Computed values

crystal	space group	method	remark	result
mercuric sulfate (HgSO4)	Pmn21	rVV10	-	cell volume V (Z = 2) 158.9 Å³
HgCdSTe	R3m	PET-MAD-S 1.6 (machine-learned potential)	-	cell volume V (hexagonal axes) 728.8 Å³; number of formula units Z 6
K2NaCuO2	P42/mnm	PBE	-	cell volume V (12 atoms) 244.6 Å³; volume per atom 20.38 Å³
TiVAl2	I4/mmm	HSE06	-	cell volume V (Z = 2) 119.5 Å³
TlMo3Se3	P63/m	r²SCAN	-	cell volume V 324.9 Å³; number of atoms in the cell 14; volume per atom 23.21 Å³
Hf2CoCuGe2	P3m1	MACE-MPA-0 (machine-learned potential)	-	cell volume V 95.71 Å³; number of atoms in the cell 6
Ga3P2Sb	Imm2	PBE+D3(BJ)	-	cell volume V 275.6 Å³; number of atoms in the cell 12
Hf2GeS4Se2	Cm	r2SCAN+rVV10	-	cell volume V 419.9 Å³; number of formula units Z 2; volume per atom 23.33 Å³
CoBe5	F-43m	r²SCAN	-	cell volume V 191.3 Å³; number of formula units Z 4
LiTe2	P-3m1	r2SCAN+rVV10	-	cell volume V 76.65 Å³; number of formula units Z 1
Cr2B3	Cmcm	BEEF-vdW	-	cell volume V (Z = 4) 156.8 Å³
Ru3Nb5O16	Cmm2	r²SCAN	-	cell volume V (48 atoms) 545.8 Å³
potassium cyanide (KCN)	Cc	HSE06	doubtful: the cell isn't fully relaxed	cell volume V (Z = 4) 279.2 Å³
Mn3Co7Ni2Ge4	R-3m	r²SCAN	-	cell volume V (hexagonal axes, Z = 3) 558.7 Å³
Ti4BN3	R-3m	vdW-DF3-opt2	-	cell volume V (hexagonal axes, 24 atoms) 236.9 Å³
AuTl	P4/nmm	r²SCAN	-	cell volume V 102.6 Å³; number of atoms in the cell 4
SnGe12Si3	P3m1	r²SCAN	-	cell volume V 366.9 Å³; number of formula units Z 1; volume per atom 22.93 Å³
ordered LaCo4Al0.5Ga0.5	Immm	PBEsol	-	cell volume V (24 atoms) 345.1 Å³
Hf2TiRuO8	C2/m	r²SCAN	-	cell volume V 276.7 Å³; number of formula units Z 2
BaMg2P2	P-3m1	r²SCAN	-	cell volume V 125.6 Å³; number of atoms in the cell 5
TlAc3O3	C2/m	r2SCAN+rVV10	-	cell volume V 697.2 Å³; number of formula units Z 4; volume per atom 24.90 Å³
molybdenum dinitride (MoN2)	P-6m2	HSE06	-	cell volume V (Z = 1) 27.73 Å³
Mg4TaN4	R-3m	r²SCAN	-	cell volume V (hexagonal axes, Z = 3) 356.4 Å³; volume per atom 13.20 Å³
Pt2SBr2	P6222	PBE	-	cell volume V 417.3 Å³; number of atoms in the cell 15; volume per atom 27.82 Å³